Simulation summary

[SCAN+rVV10] ScPd2In2 (space group No. 164): cell volume = 97.56 Å³, number of formula units Z = 1
[PBEsol] Ge2SiC (space group Pmm2): conventional cell volume (Z = 2) = 133.3 Å³, volume per atom = 16.66 Å³
[PBEsol] MgZrCo (space group Cmcm): cell volume V = 216.3 Å³, number of formula units Z = 4
[PBE] Tb3MnBi5 (space group No. 193): cell volume = 502.4 Å³, number of formula units Z = 2
[r2SCAN+rVV10] lime (calcium oxide): cell volume V = 109.2 Å³, number of formula units Z = 4
[r²SCAN] PtHf4C4Sn (space group No. 156): cell volume V (10 atoms) = 174.5 Å³
[r²SCAN] beta-cristobalite SiO2 (space group I-42d): volume of the unit cell (12 atoms) = 180.3 Å³, volume per atom = 15.03 Å³
[MACE-MPA-0 (machine-learned potential)] CdCoC4N4Se4 (space group No. 82) (remark: doubtful: it relaxed to a cell whose proportions differ from the given one's by over 8%): volume of the unit cell (Z = 2) = 729.9 Å³
[r2SCANh] MgGa(CN2)N (space group P3m1): unit cell volume = 71.52 Å³, number of atoms in the cell = 6
[r²SCAN] HfZnAl2 (space group P4/mmm): volume of the unit cell (Z = 1) = 65.36 Å³
[SevenNet-l3i5 (machine-learned potential)] Hf2Ta2CN3 (space group No. 156): volume of the unit cell (Z = 1) = 91.87 Å³
[PBEsol+D3(BJ)] LiGaC (space group No. 216): unit cell volume = 120.4 Å³, number of atoms in the cell = 12
[r²SCAN] Ni3RuGe2 (space group Pmc21): cell volume V (12 atoms) = 147.4 Å³
[PBEsol] MnNi4 (space group No. 139) (remark: doubtful): conventional cell volume (Z = 2) = 102.8 Å³, volume per atom = 10.28 Å³
[PBEsol, at 300 K with vibrations, on the crystal relaxed again in that] orthorhombic LaGaO3 (space group Pnma): unit cell volume (20 atoms) = 237.4 Å³
[r²SCAN] La3Cu4Ga4 (space group No. 71): unit-cell volume = 455.8 Å³, number of atoms in the cell = 22, volume per atom = 20.72 Å³